crystal	space group	method	volume per atom [Å3/atom]
monoclinic Ni2Cu3Au2	C2/m	r2SCAN	12.9
monoclinic Sr2CaH6	P2_1/c	r2SCAN	13.8